Computed values

Formula, Space group, Functional, Result
Bi3SbSe2Te4, Cm, r2SCAN+D3(BJ), cell volume (20 atoms) 645.0 Å³; volume per atom 32.25 Å³
Co₃GeSi₂, P6/mmm, r²SCAN, cell volume (Z = 1) 75.48 Å³
Y3Sc2Al3O12, Ia-3d, r²SCAN, cell volume 1875 Å³; number of atoms in the cell 160
Ag₂CdGeTe₃Se, P1, r2SCAN+rVV10, cell volume (Z = 1) 240.9 Å³; volume per atom 30.11 Å³
strontium molybdate, I222, r²SCAN, cell volume (Z = 6) 540.0 Å³
Cs₂CaZn₂S₄, C2/m, r²SCAN, cell volume (Z = 2) 480.7 Å³
La2V2C3, C2/m, WC, cell volume (Z = 2) 219.9 Å³
Sr₃NiZn₂Sb₄, P1̄, r²SCAN, cell volume 2244 Å³; number of formula units Z 8
La₅CuTi₂O₇S₅, Pmm2, r²SCAN, cell volume (20 atoms) 360.2 Å³
Hf₃ZrO₈, Pm, MACE-MPA-0 (machine-learned potential), cell volume (12 atoms) 122.8 Å³
SnGe₂S₅O, P1, PBE, cell volume 219.3 Å³; number of formula units Z 1
H3PO4, P21/c, "PET-OMat (a learned potential that was trained on PBE), at its own relaxed structure and not DFT's", cell volume (32 atoms) 348.8 Å³